Simulation summary

| Compound | Space group | Theory | Result |
|---|---|---|---|
| Ti2IrPd | Fm-3m | r²SCAN | imaginary part of the dielectric constant due to interband transitions at 0.5 eV 93; imaginary part of the dielectric constant due to interband transitions at 0.75 eV 68; imaginary part of the dielectric constant due to interband transitions at 1 eV 36; imaginary part of the dielectric constant due to interband transitions at 1.25 eV 18; imaginary part of the dielectric constant due to interband transitions at 1.5 eV 14; imaginary part of the dielectric constant due to interband transitions at 2 eV 9.8 |
| TaW3 | P4/mmm | r²SCAN | imaginary part of the dielectric constant due to interband transitions at 0.5 eV 40; imaginary part of the dielectric constant due to interband transitions at 0.75 eV 29; imaginary part of the dielectric constant due to interband transitions at 1 eV 29; imaginary part of the dielectric constant due to interband transitions at 1.25 eV 31; imaginary part of the dielectric constant due to interband transitions at 1.5 eV 30; imaginary part of the dielectric constant due to interband transitions at 2 eV 21 |
| Ba2Mg6Al | C2/m | r²SCAN | imaginary part of the dielectric constant due to interband transitions at 3 eV 7.8; imaginary part of the dielectric constant due to interband transitions at 5 eV 1.7 |
| EuMoF6 | R-3 | r²SCAN+U | imaginary part of the dielectric constant due to interband transitions at 3 eV 0.00; imaginary part of the dielectric constant due to interband transitions at 5 eV 0.13 |
| La3Ag2Sn | Cmmm | r²SCAN | imaginary part of the dielectric constant due to interband transitions at 0.5 eV 52; imaginary part of the dielectric constant due to interband transitions at 0.75 eV 35; imaginary part of the dielectric constant due to interband transitions at 1 eV 28; imaginary part of the dielectric constant due to interband transitions at 1.25 eV 23; imaginary part of the dielectric constant due to interband transitions at 1.5 eV 22; imaginary part of the dielectric constant due to interband transitions at 2 eV 15 |
| Mg6Rh5Pd | Cmmm | r²SCAN | imaginary part of the dielectric constant due to interband transitions at 3 eV 8.4; imaginary part of the dielectric constant due to interband transitions at 5 eV 5.5 |
| LaMg2Au4Zn | R-3m | r²SCAN | imaginary part of the dielectric constant due to interband transitions at 3 eV 8.3; imaginary part of the dielectric constant due to interband transitions at 5 eV 4.7 |
| BaPd4SbAs2 | P4/mmm | r²SCAN | imaginary part of the dielectric constant due to interband transitions at 0.5 eV 48; imaginary part of the dielectric constant due to interband transitions at 0.75 eV 30; imaginary part of the dielectric constant due to interband transitions at 1 eV 29; imaginary part of the dielectric constant due to interband transitions at 1.25 eV 17; imaginary part of the dielectric constant due to interband transitions at 1.5 eV 15; imaginary part of the dielectric constant due to interband transitions at 2 eV 9.4 |
| Y2Ni4RhSi3 | P-4m2 | r²SCAN | imaginary part of the dielectric constant due to interband transitions at 3 eV 9.1; imaginary part of the dielectric constant due to interband transitions at 5 eV 7.5 |
| Ti3P | I-4 | r²SCAN | imaginary part of the dielectric constant due to interband transitions at 3 eV 13; imaginary part of the dielectric constant due to interband transitions at 5 eV 9.5 |
| Hf3Se2 | I4/mmm | r²SCAN+rVV10 | imaginary part of the dielectric constant due to interband transitions at 0.5 eV 11; imaginary part of the dielectric constant due to interband transitions at 0.75 eV 4.9; imaginary part of the dielectric constant due to interband transitions at 1 eV 5.8; imaginary part of the dielectric constant due to interband transitions at 1.25 eV 14; imaginary part of the dielectric constant due to interband transitions at 1.5 eV 13; imaginary part of the dielectric constant due to interband transitions at 2 eV 10 |
| NiRh2Pd | P4/mmm | r²SCAN | imaginary part of the dielectric constant due to interband transitions at 0.5 eV 84; imaginary part of the dielectric constant due to interband transitions at 0.75 eV 70; imaginary part of the dielectric constant due to interband transitions at 1 eV 57; imaginary part of the dielectric constant due to interband transitions at 1.25 eV 48; imaginary part of the dielectric constant due to interband transitions at 1.5 eV 40; imaginary part of the dielectric constant due to interband transitions at 2 eV 25 |
| Sr3Ag4Zn2 | C2/m | r²SCAN | imaginary part of the dielectric constant due to interband transitions at 0.5 eV 77; imaginary part of the dielectric constant due to interband transitions at 0.75 eV 28; imaginary part of the dielectric constant due to interband transitions at 1 eV 18; imaginary part of the dielectric constant due to interband transitions at 1.25 eV 16; imaginary part of the dielectric constant due to interband transitions at 1.5 eV 15; imaginary part of the dielectric constant due to interband transitions at 2 eV 9.6 |
| MoCrIr6 | P-6m2 | r²SCAN | imaginary part of the dielectric constant due to interband transitions at 3 eV 35; imaginary part of the dielectric constant due to interband transitions at 5 eV 11 |
| TaRh2Ir8 | C2/m | r²SCAN | imaginary part of the dielectric constant due to interband transitions at 0.5 eV 225; imaginary part of the dielectric constant due to interband transitions at 0.75 eV 127; imaginary part of the dielectric constant due to interband transitions at 1 eV 83; imaginary part of the dielectric constant due to interband transitions at 1.25 eV 63; imaginary part of the dielectric constant due to interband transitions at 1.5 eV 51; imaginary part of the dielectric constant due to interband transitions at 2 eV 35 |
| Ti2TaCo3 | P4/mmm | r²SCAN | imaginary part of the dielectric constant due to interband transitions at 3 eV 25; imaginary part of the dielectric constant due to interband transitions at 5 eV 10 |
| SrTiNi2 | P4/mmm | r²SCAN | imaginary part of the dielectric constant due to interband transitions at 0.5 eV 52; imaginary part of the dielectric constant due to interband transitions at 0.75 eV 54; imaginary part of the dielectric constant due to interband transitions at 1 eV 34; imaginary part of the dielectric constant due to interband transitions at 1.25 eV 23; imaginary part of the dielectric constant due to interband transitions at 1.5 eV 20; imaginary part of the dielectric constant due to interband transitions at 2 eV 17 |
| NiCu4Ga | C2/m | r²SCAN | imaginary part of the dielectric constant due to interband transitions at 0.5 eV 105; imaginary part of the dielectric constant due to interband transitions at 0.75 eV 36; imaginary part of the dielectric constant due to interband transitions at 1 eV 19; imaginary part of the dielectric constant due to interband transitions at 1.25 eV 19; imaginary part of the dielectric constant due to interband transitions at 1.5 eV 20; imaginary part of the dielectric constant due to interband transitions at 2 eV 16 |
| Th6RuTe2 | P-62m | r²SCAN+rVV10 | imaginary part of the dielectric constant due to interband transitions at 0.5 eV 125; imaginary part of the dielectric constant due to interband transitions at 0.75 eV 80; imaginary part of the dielectric constant due to interband transitions at 1 eV 59; imaginary part of the dielectric constant due to interband transitions at 1.25 eV 47; imaginary part of the dielectric constant due to interband transitions at 1.5 eV 40; imaginary part of the dielectric constant due to interband transitions at 2 eV 20 |
| Co5Al3 | Cmmm | r²SCAN | imaginary part of the dielectric constant due to interband transitions at 3 eV 11; imaginary part of the dielectric constant due to interband transitions at 5 eV 7.2 |
| Zr3CuS | Cmcm | r²SCAN | imaginary part of the dielectric constant due to interband transitions at 3 eV 10; imaginary part of the dielectric constant due to interband transitions at 5 eV 7.5 |
| Ir2Cu3Zn4 | C2/m | r²SCAN | imaginary part of the dielectric constant due to interband transitions at 0.5 eV 100; imaginary part of the dielectric constant due to interband transitions at 0.75 eV 48; imaginary part of the dielectric constant due to interband transitions at 1 eV 32; imaginary part of the dielectric constant due to interband transitions at 1.25 eV 29; imaginary part of the dielectric constant due to interband transitions at 1.5 eV 25; imaginary part of the dielectric constant due to interband transitions at 2 eV 18 |
| Ti5Al11 | P4mm | r²SCAN | imaginary part of the dielectric constant due to interband transitions at 3 eV 17; imaginary part of the dielectric constant due to interband transitions at 5 eV 15 |
| Nb5IrPt4 | P4/mmm | r²SCAN | imaginary part of the dielectric constant due to interband transitions at 3 eV 18; imaginary part of the dielectric constant due to interband transitions at 5 eV 14 |
| SrAgZn2Ge | Imm2 | r²SCAN | imaginary part of the dielectric constant due to interband transitions at 0.5 eV 21; imaginary part of the dielectric constant due to interband transitions at 0.75 eV 19; imaginary part of the dielectric constant due to interband transitions at 1 eV 11; imaginary part of the dielectric constant due to interband transitions at 1.25 eV 14; imaginary part of the dielectric constant due to interband transitions at 1.5 eV 16; imaginary part of the dielectric constant due to interband transitions at 2 eV 17 |
| Nb14MoZn | P4/mmm | r²SCAN | imaginary part of the dielectric constant due to interband transitions at 3 eV 18; imaginary part of the dielectric constant due to interband transitions at 5 eV 17 |
| SrRuPF | P4/nmm | r²SCAN | imaginary part of the dielectric constant due to interband transitions at 0.5 eV 0.02; imaginary part of the dielectric constant due to interband transitions at 0.75 eV 1.3; imaginary part of the dielectric constant due to interband transitions at 1 eV 3.1; imaginary part of the dielectric constant due to interband transitions at 1.25 eV 3.3; imaginary part of the dielectric constant due to interband transitions at 1.5 eV 4.1; imaginary part of the dielectric constant due to interband transitions at 2 eV 13 |
| Ag6ZnAl | P-6m2 | r²SCAN | imaginary part of the dielectric constant due to interband transitions at 0.5 eV 82; imaginary part of the dielectric constant due to interband transitions at 0.75 eV 54; imaginary part of the dielectric constant due to interband transitions at 1 eV 42; imaginary part of the dielectric constant due to interband transitions at 1.25 eV 18; imaginary part of the dielectric constant due to interband transitions at 1.5 eV 9.8; imaginary part of the dielectric constant due to interband transitions at 2 eV 5.0 |
| SrYAg2 | P4/mmm | r²SCAN | imaginary part of the dielectric constant due to interband transitions at 3 eV 6.9; imaginary part of the dielectric constant due to interband transitions at 5 eV 4.3 |
| DyCu2Si2 | I4/mmm | r²SCAN | imaginary part of the dielectric constant due to interband transitions at 0.5 eV 20; imaginary part of the dielectric constant due to interband transitions at 0.75 eV 19; imaginary part of the dielectric constant due to interband transitions at 1 eV 17; imaginary part of the dielectric constant due to interband transitions at 1.25 eV 16; imaginary part of the dielectric constant due to interband transitions at 1.5 eV 20; imaginary part of the dielectric constant due to interband transitions at 2 eV 18 |
| Nb12ZnAl3 | Pmmm | r²SCAN | imaginary part of the dielectric constant due to interband transitions at 3 eV 21; imaginary part of the dielectric constant due to interband transitions at 5 eV 11 |
| CuAg5Zn2 | Amm2 | r²SCAN | imaginary part of the dielectric constant due to interband transitions at 3 eV 4.1; imaginary part of the dielectric constant due to interband transitions at 5 eV 4.0 |